Calculated properties

| Formula | Symmetry | System | Method | Result |
|---|---|---|---|---|
| ordered K$_{0.5}$Rb$_{0.5}$H | P4/mmm | - | DFT-PBE | lowest optical phonon at the zone centre (negative if imaginary) 30.64 cm⁻¹; mean electronic relative permittivity 3.154; long-wavelength refractive index (mean over directions) 1.776; birefringence (extraordinary less ordinary index) -0.003 |
| antifluorite Mg$_2$Sn | Fm-3m | +2% biaxial strain in the (001) plane, other dimensions held | DFT-PBEsol | lowest optical phonon at the zone centre (negative if imaginary) 176.3 cm⁻¹ |